- Fr2MnS4V (space group #15): r2SCAN+rVV10 shifted to the HSE06 gap long-wavelength refractive index 2.14, ε_∞ 4.59, n at 589 nm 2.46, Δn(λ → ∞) 0.350, birefringence value (Δn) at λ = 589 nm 0.935, E_onset (direct absorption, α = 1/μm) 2.26 eV
- BaInO3 (space group Pm-3m): RPA@r2SCAN enthalpy of formation -2.0 eV atom⁻¹
- V4Pd3AuNi16 (space group P-43m): DFT-PBEsol (remark: doubtful: the average over energy may be far from the value at the Fermi level itself, and can even change the other way) DOS near E_F (about ±0.4 eV) 1.011 states/eV per atom
- FeMoF5 (space group C2/c): r2SCAN+U electron mass 2° off the c-axis 0.72 mₑ, effective electron mass in the b direction 0.86 mₑ, electron effective mass at 2° from the normal to the bc plane 2.7 mₑ
- MoPNSe3 (space group P1): r2SCAN+rVV10 calculated VBM–CBM gap 0.7 eV
- Ga4La2ScZn3 (space group #115): DFT-r2SCAN C11 124 GPa, C12 46.7 GPa, C13 53.2 GPa, C33 116 GPa, C44 49.3 GPa, C66 50.1 GPa
- HfAl4GeSb (space group Pm): DFT-r2SCAN volume 22 Å³/atom
- CuNbTe2 (space group #11), (001) slab, Cu termination above Te: DFT-r2SCAN work function 4.2 eV
- InPt9Ta2 (space group #123): DFT-r2SCAN magnitude of e²qQ/h at the In site 62.9 MHz, In NQR frequency ν_NQR (highest line) 10.5 MHz
- BaPd3Au2 (space group P6/mmm): DFT-r2SCAN real part of the relative permittivity at 633 nm 3.1, imaginary part of the dielectric constant at a wavelength of 633 nm 20
- BiCl6Mn (space group #5): r2SCAN+U+rVV10 avg. Bader vol. (Bi) 20.4 Å^3, avg. Bader vol. (Mn) 9.5 Å^3, avg. Bader vol. (Cl) 30.7 Å^3
- MnS2Sc2Se2 (space group #8): DFT-r2SCAN n-type DOS effective mass 1.3 mₑ, electron effective density of states (Nc) at 300 K 3.9e+19 cm^-3, energy offset of the next same-spin conduction band 0.26 eV, hole effective mass 0.53 mₑ, m_h* (DOS) 0.65 mₑ, valence-band effective DOS at 300 K 1.3e+19 cm^-3
- Ge4NiPtY2Zn2 (space group #21): DFT-r2SCAN volume 17 Å³/atom
- AgMg4Zn3 (space group #166): DFT-r2SCAN ε_2^inter(3 eV) 5.2, ε_2^inter(5 eV) 1.5
- AgCuMgSe2 (space group #13): MACE-MPA-0 (machine-learned potential) volume 23 Å³/atom
- F5MnV (space group #71): r2SCAN+U V_zz(Mn) -7.78 ×10²¹ V/m², Mn quadrupolar asymmetry parameter η_Q 0.89, magnitude of e²qQ/h at the Mn site 62.1 MHz, Mn NQR frequency ν_NQR (highest line) 16.7 MHz, V_zz(V) -10.2 ×10²¹ V/m², V quadrupolar asymmetry parameter η_Q 0.03